| formula | symmetry | system | lab value | functional | remark | result |
|---|---|---|---|---|---|---|
| BiPd3Sr2Sb4 | P-4m2 | 121Sb Mössbauer effect | - | r2SCAN+rVV10 | - | mean isomer shift δ with respect to InSb -0.14 mm/s |
| CuZrP | P-6m2 | - | - | r2SCAN | - | ε″ (interband, 0.5 eV) 67; ε″ (interband, 0.75 eV) 46; ε″ (interband, 1 eV) 36; ε″ (interband, 1.25 eV) 29; ε″ (interband, 1.5 eV) 24; ε″ (interband, 2 eV) 19 |
| 4H-SiC–Lu0.6Y0.4O1.29N0.14 interface | - | - | - | r2SCAN with hybrid band edges | a learned potential made the glass; this method failed a lab check: barrier for electrons | conduction band offset of Lu0.6Y0.4O1.29N0.14 with respect to 4H-SiC 0.144 eV |
| Ga3InMg3 | C2/m | - | - | r2SCAN | - | heat of formation -0.05 eV atom⁻¹ |
| SrAl8 | I4/mmm | - | - | r2SCAN | - | 450 nm reflectance 81 %; 550 nm reflectance 81 %; 633 nm reflectance 79 %; 650 nm reflectance 79 % |
| Hf6PtSb2 | P-62m | - | - | r2SCAN | - | bulk modulus K 137 GPa |
| NbGa2O5 | Pca21 | - | - | r2SCAN | - | total magnetic moment per atom 0.00 Bohr magnetons per atom |
| 4H-SiC | - | Sr_C center, 2a position (0, 0, 0.19), optimal growth conditions for forming this defect | - | r2SCAN with HSE06 band edges | further charges may be stable | ΔHf (EF = E_VBM + Eg/2) 11.31 eV |
| Cs2SeI4 | I4/mmm | (001) in-plane biaxial strain of +1.2% | - | r2SCAN | - | εs 6.7 |
| tetragonal TlInSe2 | I4/mcm | at 300 K | - | r2SCAN+rVV10 | - | κ_lat 0.75 W m-1 K-1; lattice thermal conductivity without isotope scattering 0.75 W m-1 K-1; lattice thermal conductivity at a crystallite size of 100 nm 0.67 W m-1 K-1; phonon thermal diffusivity 0.51 mm²/s; volumetric heat capacity at constant volume 1.45 MJ/(m³ K); heat-capacity-weighted anharmonic linewidth (% of frequency) 6.1 |
| Y3SmLi4Te8 | R-3m | - | - | r2SCAN+rVV10 shifted to the HSE06 gap | 4f levels left out | calculated absorption onset energy minus bandgap 1.21 eV; threshold energy for direct absorption of 10 per micrometer 2.83 eV; direct contribution to the absorption coefficient at 589 nm 0.072 per μm; ideal solar cell efficiency η (thickness L = 0.5 μm, direct absorption) 6.0 % |
| Sr3BaCs4As4O12 | P1 | temperature: 300 | - | Boltzmann equation in PET-MAD, on a structure that the potential relaxed and DFT didn't | - | phonon ⟨Γ/ω⟩ at 300 K (MLIP, BTE) 8.00 % |
| Ba2O3H2 | C2/m | - | - | HSE06 | - | calculated smallest direct band-gap energy Eg,dir 4.64 eV |
| SnIr7 | Fm-3m | - | - | WC | doubtful | density of states within about 0.2 eV of the Fermi energy 0.800 states/eV per atom |
| Pr4Si3S12 | R3c | - | - | HSE06 | 4f levels left out | calculated VBM–CBM gap 2.99 eV |
| Pd2Sr2Ba | Cmc21 | - | - | r2SCAN+rVV10 | - | shear modulus of elasticity 10.4 GPa; Young modulus 27.5 GPa; negative ratio of transverse to axial strain 0.33; density 5.18 g/cc; hydrostatic bulk modulus 26.3 GPa; universal anisotropy index A^U 2.0 |
| Zr3SiO8 | I-42m | O vacancy, site 8i at 0.2 0.2 0.42 | - | DD-RSH-CAM | - | (0/+2) CTL above the VBM 4.85 eV; (0/+2) CTL below the CBM 1.89 eV; (-1/0) CTL above the VBM 5.84 eV; (-1/0) CTL below the CBM 0.91 eV; (-2/-1) CTL above the VBM 6.50 eV; (-2/-1) CTL below the CBM 0.24 eV |
| Pt7Mn | Fm-3m | u: 2.0, j: 0.5, double counting: fixed, bands: r2scan, kelvin: 600 | - | r2SCAN+DMFT at 600 K with U = 2 eV, J = 0.5 eV and a fixed double counting | - | relative resistivity variation (assumed scattering rate 1/τ → 0.1/τ) 64 % |
| CdV2O6 | C2/m | - | - | r2SCAN | - | εs 11.8 |
| Pd3La2P | Fmmm | - | - | r2SCAN | - | unscreened plasma energy of the conduction electrons 2.32 eV; lowest of the three principal unscreened plasma energies 1.51 eV; energy of the lowest plasmon mode 11.26 eV; solar absorptance of an opaque sample 48 %; daylight transmission at 10 nm thickness 31 %; width of the hyperbolic region 0.00 eV |
| Tl2BrF3 | C2/m | - | - | HSE06 | - | calculated VBM–CBM gap 2.67 eV |
| Co4PdPt5 | P4/mmm | - | - | r2SCAN | - | density of states at the Fermi energy 0.73 per eV per atom |
| Sn2Ag3Ge3P6 | I-43m | 300 K | - | r2SCAN | - | median group velocity of heat-carrying phonons 1.9 km/s |
| glassy InAsTeSe (atomic ratio In:As:Te:Se = 8:20:26:46) | - | - | - | r2SCAN+rVV10 | a learned potential made the glass; this method failed its lab check; its conductivities tend to be low | Allen-Feldman thermal conductivity at 100 K 0.131 W m-1 K-1; Allen-Feldman thermal conductivity at 150 K 0.137 W m-1 K-1; Allen-Feldman thermal conductivity at 200 K 0.140 W m-1 K-1; Allen-Feldman thermal conductivity at 250 K 0.141 W m-1 K-1; Allen-Feldman thermal conductivity at 400 K 0.142 W m-1 K-1; Allen-Feldman thermal conductivity at 500 K 0.142 W m-1 K-1 |
| YRuSi3 | Cmmm | - | - | r2SCAN | - | total magnetic moment per atom 0.00 Bohr magnetons per atom |
| InAlSi2Te6 | P312 | - | - | r2SCAN+D3(BJ) | doubtful: two programs disagree under rev-vdW-DF2 | mh* (harmonic average over directions) 0.532 mₑ |
| Al4BaO7 | Pnma | K_Ba center | - | r2SCAN with HSE06 band edges | further charges may be stable | full width at half maximum of the emission band at 300 K for electron capture at charge 0 0.80 eV |
| Ti2LaNaO6 | R3 | - | - | r2SCAN shifted to the HSE06 gap | - | threshold energy for direct absorption of 1 per micrometer 3.97 eV; calculated absorption onset energy minus bandgap 0.16 eV; threshold energy for direct absorption of 10 per micrometer 4.31 eV; direct contribution to the absorption coefficient at 589 nm 0.00 per μm; ideal solar cell efficiency η (thickness L = 0.5 μm, direct absorption) 0.0 % |
| hexagonal TiZnO3 | - | Mo_Ti center, on 1 of 8 sublattice sites | undoped TiZnO3 (R-3): band gap = 3.1 eV | PBEsol | - | calculated widest band gap in the vicinity of the Fermi level 2.384 eV; calculated E_LUMO − E_HOMO 0.000 eV |
| Lu4Hf3O12 | R-3 | - | - | r2SCAN | - | total magnetic moment per atom 0.00 Bohr magnetons per atom |
| W2V2TaSi10 | P6222 | - | - | r2SCAN | - | width of the hyperbolic energy window 0.00 eV; chroma 3; L* value 76.7; color coordinate a* -1; CIELAB b* 3; minimum plasma energy over polarizations 1.46 eV |
| Y3Ag3SnS8 | R-3m | electrons | - | r2SCAN + SOC | The undoped crystal's own electrons and holes change the coefficient by 10 μV/K or more up to 10¹⁹ per cm³ at 600 K and up to 10¹⁹ at 900 K, and the second set's often at heavier doping and lower temperature too. Those values hang on the gap, and on giving electrons and holes the same relaxation time. r2SCAN usually makes a gap too narrow. HSE06 gives these bands a gap of 1.05 eV | maximum PF/τ at 300 K 5.8 ×10¹⁰ W/(m K² s); maximum PF/τ at 600 K 15 ×10¹⁰ W/(m K² s); maximum PF/τ at 900 K 23 ×10¹⁰ W/(m K² s) |